Simulation summary

r2SCAN gives CaSnS2 in Fd-3m a ρ of 3.805 g/cm³, a mean distance to the closest neighbouring atom of 2.878 Å and a unit-cell parameter a of 11.59 Å.
r2SCAN gives the indium titanium nitride InTi4N5 in C2, #5 a ρ of 5.54 g/cm³, a ΔE vs. competing phases of 40 meV atom⁻¹, a cohesive energy Ec of 6.07 eV per atom and a density of states at the Fermi level of 0.31 per eV per atom.
r²SCAN+U gives cobalt oxyfluoride in Pmn2_1, #31 a ρ of 4.97 g/cm³ and a ΔE vs. competing phases of 90 meV atom⁻¹.
PBEsol gives NdScSi in I4/mmm a ρ of 5.12 g/cm³ and a density of states at the Fermi level of 1.18 per eV per atom.
r2SCAN predicts that Cu2GeO5 in Pnma, #62 has a ρ of 4.97 g/cm³, a ΔE vs. competing phases of 171 meV atom⁻¹ and a cohesive energy Ec of 4.14 eV per atom.
r2SCAN gives glassy Co0.91Nb0.07Zr0.02 (remark: a learned potential made the glass) a mass density of 8.84 g/cm³.
r2SCAN gives Ag3Au3HfZn3Zr2 in Imm2, #44 a ρ of 11.62 g/cm³, a mean distance to the closest neighbouring atom of 2.819 Å, a unit-cell parameter a of 4.623 Å, a b-axis length of 13.87 Å, a cell parameter along the c axis of 6.561 Å and an average distance from Hf to its 8 nearest neighbors of 2.812 Å.
r2SCAN predicts that Cs4S5Te in P2_1/m, #11 has a ρ of 3.02 g/cm³, a ΔE vs. competing phases of 57 meV atom⁻¹ and a cohesive energy Ec of 2.91 eV per atom.
r2SCAN predicts that the Co-Ni-Pt compound Co2Ni2Pt in I4/mmm, #139 has a ρ of 12.13 g/cm³, a ΔE vs. competing phases of 81 meV atom⁻¹, a cohesive energy Ec of 4.90 eV per atom and a density of states at the Fermi level of 0.70 per eV per atom.
r²SCAN+U predicts that K6Co2O5 in P42/mnm (remark: elastically unstable) has a ρ of 2.81 g/cm³.
PBEsol gives CsTaBr6 in R-3 a ρ of 4.432 g/cm³, a mean distance to the closest neighbouring atom of 2.666 Å, a unit-cell parameter a of 7.225 Å, a cell parameter along the c axis of 19.72 Å and a d_avg (Br site to first-shell neighbours) of 2.515 Å.
r2SCAN predicts that the indium telluride In3Te in R-3m, #166 has a ρ of 6.638 g/cm³, a mean distance to the closest neighbouring atom of 3.097 Å, a unit-cell parameter a of 4.182 Å, a cell parameter along the c axis of 23.39 Å and a mean bond length between the Te site and its 6 nearest neighbours of 3.091 Å.
r²SCAN+rVV10 predicts that the copper platinum molybdenum sulfide CuPtMo2S6 in P-3m1, #164 has a ρ of 6.14 g/cm³, a ΔE vs. competing phases of 42 meV atom⁻¹, a cohesive energy Ec of 4.79 eV per atom and a density of states at the Fermi level of 0.32 per eV per atom.
r2SCAN predicts that barium digermanate in P-1, #2 has a ρ of 6.052 g/cm³, a mean distance to the closest neighbouring atom of 1.897 Å, a unit-cell parameter a of 5.658 Å, a b-axis length of 5.717 Å, a cell parameter along the c axis of 7.062 Å and an average distance from Ba to its 8 nearest neighbors of 2.712 Å.
r2SCAN gives Ag2Al3CuMoW in P4mm, #99 (1/1 superlattice) a ρ of 8.767 g/cm³, a mean distance to the closest neighbouring atom of 2.687 Å, a unit-cell parameter a of 3.800 Å, a cell parameter along the c axis of 8.394 Å, an average distance from W to its 12 nearest neighbors of 2.748 Å and an average distance from Mo to its 12 nearest neighbors of 2.820 Å.
r²SCAN+rVV10 gives Ag2CdSiTe4 in I-42m, #121 a ρ of 5.81 g/cm³, a ΔE vs. competing phases of 13 meV atom⁻¹ and a cohesive energy Ec of 2.99 eV per atom.